Calculated properties

Within r2SCAN+rVV10 with independent particles and HSE06's gap, tetragonal CsAuBr3 perovskite (remark: on HSE06's gap) is found to have a limiting solar efficiency of a film 30 nm thick of 17.1 % and an absorption coefficient at 589 nm of 37.17 per μm.